Simulation summary

Zr6OsCl15 (space group Im-3m) by r²SCAN+rVV10 => cell volume V 1094 Å³, number of formula units Z 2
CaHg (space group Cmcm) by MACE-MPA-0 (machine-learned potential) => cell volume V (8 atoms) 230.3 Å³
SnPTe3 (space group R-3) by HSE06+D3 => cell volume V (hexagonal axes, Z = 6) 918.6 Å³, volume per atom 30.62 Å³
KNi2AlO6 (space group C2/m) by r²SCAN+rVV10 => cell volume V (Z = 2) 253.8 Å³, volume per atom 12.69 Å³
Cu2HgZn (space group Pmmm) by PET-MAD-S 1.6 (machine-learned potential) => cell volume V 57.16 Å³, number of formula units Z 1
ε1-copper germanide (space group Pmmn) by r²SCAN+rVV10 => cell volume V 97.68 Å³, number of formula units Z 2
Ag2GaAl2 (space group P-3m1) by r²SCAN+D3(BJ) => cell volume V 88.00 Å³, number of formula units Z 1
YAgSe2 (space group P-421m) by r2SCAN => cell volume V 196.7 Å³, number of formula units Z 2, volume per atom 24.59 Å³
Rb2NbO3F (space group I4mm) by r2SCAN => cell volume V 232.0 Å³, number of atoms in the cell 14
Ho14Si3As13 (space group P-3m1) by r2SCAN => cell volume V (60 atoms) 1405 Å³
ScOs2O6 (space group P42/mnm) by r2SCAN => cell volume V 201.2 Å³, number of formula units Z 2
YInN2 (space group Pmma) by r2SCAN => cell volume V (Z = 2) 127.4 Å³, volume per atom 15.93 Å³
Ti2TaMoCo12 (space group Fmm2) by PBEsol => cell volume V (Z = 4) 722.6 Å³
cubic barium chloride (space group Fm-3m) by r2SCAN => cell volume V 395.3 Å³, number of atoms in the cell 12
Ti3Nb2Au (space group P4/mmm) by r2SCAN => cell volume V (6 atoms) 102.8 Å³, volume per atom 17.13 Å³
ErFe2Si2 (space group I4/mmm) by PBE => cell volume V (Z = 2) 147.2 Å³
rutile NbO2 (space group P42/mnm) by LDA => cell volume V 68.87 Å³, number of atoms in the cell 6, volume per atom 11.48 Å³
K3Ta2TcO8F (space group Cmcm) by r2SCAN => cell volume V 1561 Å³, number of atoms in the cell 120, volume per atom 13.01 Å³
Mn4N3 (space group I4/mmm) by PBEsol => cell volume V (Z = 2) 122.7 Å³
LaAgAl3 (space group Cmcm) by r2SCAN => cell volume V (Z = 4) 420.4 Å³
rock-salt magnesium selenide (space group Fm-3m) by PET-OMat-S (machine-learned potential) => cell volume V (Z = 4) 167.0 Å³
CaAgZnGa2 (space group I-4m2) by r2SCAN => cell volume V (Z = 2) 196.9 Å³
K2CAs2 (space group I4/mmm) by r2SCAN => cell volume V (10 atoms) 377.0 Å³
ordered MgTe0.25S0.75 (space group Pmn21) by r2SCAN => cell volume V (16 atoms) 401.0 Å³, volume per atom 25.06 Å³